First-principles data

| compound | space group | theory | remark | result |
|---|---|---|---|---|
| H₈As₂ClF | F4̄3m | PBEsol | without LO-TO splitting | top optical phonon 2087 cm⁻¹ |
| half-Heusler SnCoTa | F4̄3m | r²SCAN | signs depend on the cell's orientation | electrons' part of the Pockels coefficient (r41) -0.71 pm/V |